First-principles data

formula  space group  method  result
VBO4  P-1  DFT-r2SCAN  unit cell volume (36 atoms) 425.9 Å³; volume per atom 11.83 Å³
InB3N3As  R3m  BEEF-vdW  volume of the unit cell (hexagonal axes, Z = 3) 251.4 Å³
Bi3SbSeTe5  Cm  DFT-r2SCAN  unit cell volume (Z = 2) 694.7 Å³
Mg3STe2  Imm2  MS1  unit cell volume 358.9 Å³; number of atoms in the cell 12
Zr-Pt compound ZrPt  Pnma  DFT-r2SCAN  unit-cell volume (Z = 4) 153.0 Å³; volume per atom 19.12 Å³
lanthanum tantalum rhodium germanide (La2TaRh3Ge4)  P-4m2  DFT-r2SCAN  volume of the conventional unit cell (Z = 1) 192.5 Å³; volume per atom 19.25 Å³
Ti2AgAu5  Cmmm  DFT-HSE06  unit-cell volume 271.2 Å³; number of atoms in the cell 16; volume per atom 16.95 Å³
yttrium indium gallium nitride (YIn2Ga2N5)  Immm  DFT-PBEsol  unit-cell volume (20 atoms) 234.0 Å³
Se3MoO12  P4mm  DFT-PBE  cell volume 253.8 Å³; number of formula units Z 1; volume per atom 15.86 Å³
zirconium nickel antimonide (Zr2NiSb4)  P-4m2  DFT-PBE  volume of the unit cell (7 atoms) 157.8 Å³
Rh-Pt-Ga compound Rh3PtGa4  I4/mmm  DFT-r2SCAN  volume of the unit cell 222.1 Å³; number of atoms in the cell 16
cesium thallium copper chloride (CsTlCu2Cl4)  I222  DFT (LDA)  unit cell volume (Z = 2) 425.5 Å³
zirconium titanium vanadium silicide (ZrTi2VSi4)  Pmm2  DFT-PBE  cell volume V 124.5 Å³; number of atoms in the cell 8
CH8AsN3O4  P21/c  r²SCAN+rVV10  cell volume (Z = 4) 613.4 Å³
AlIn7P7As  Pm  DFT-PBEsol  unit cell volume (16 atoms) 399.8 Å³
ScPt2Zn  I4/mmm  vdW-DF-cx  volume of the conventional unit cell (Z = 2) 123.8 Å³; volume per atom 15.47 Å³